Compound; Space group; System; Functional; Remark; Result
C5H6LiN3O3; P21/c; -; r²SCAN+rVV10; -; "average volume of lithium atoms by Bader partitioning 3.1 Å3; average volume of carbon atoms by Bader partitioning 7.3 Å3; average volume of oxygen atoms by Bader partitioning 16.1 Å3; average volume of nitrogen atoms by Bader partitioning 14.9 Å3; average volume of hydrogen atoms by Bader partitioning 3.5 Å3"
Fe5RhPd4; P4/mmm; -; r2SCAN; -; Rh magnetic moment 0.84 μ_B
HfTa2Te6; C2/m; -; r²SCAN+rVV10; -; "minimum tantalum–tellurium bond distance d_min 2.75 Å; minimum hafnium–tellurium bond distance d_min 2.84 Å"
Cu2TiSe2Te; Imm2; -; r2SCAN; -; average volume per atom 23.4 Å³/atom
lithium orthotantalate (Li3TaO4); Pmn21; -; r2SCAN; signs depend on the cell's orientation; "ionic part of the EO coefficient r33 1.41 pm/V; ionic part of the EO coefficient r13 0.10 pm/V; ionic part of the EO coefficient r51 0.01 pm/V; ionic part of the EO coefficient r42 -0.03 pm/V; ionic part of the EO coefficient r23 -0.24 pm/V"
MoO2Cl2·H2O; Pmn21; free carriers (electrons); r²SCAN with spin–orbit coupling; -; "maximum power factor per unit relaxation time (PF/τ) at 300 K 21 ×10¹⁰ W/(m K² s); maximum power factor per unit relaxation time (PF/τ) at 600 K 32 ×10¹⁰ W/(m K² s); maximum power factor per unit relaxation time (PF/τ) at 900 K 39 ×10¹⁰ W/(m K² s)"
TaMoIr2; Cmmm; -; LDA; -; "N(E) within ~0.2 eV of EF 0.730 states/eV per atom; average Fermi velocity 5.487 10⁵ m/s"
Sr5RhAg2; P-1; Pt replacing Rh (Pt_{Rh}), 1 in 4; LDA; doubtful: it includes the strain energy of another functional's geometry; ΔE_sub -1.24 eV